Simulation summary

formula; symmetry; theory; unit cell volume [Å³]; number of formula units Z
Sr2Mg5Ag5; No. 47; DFT (PBEsol); 273.6; 1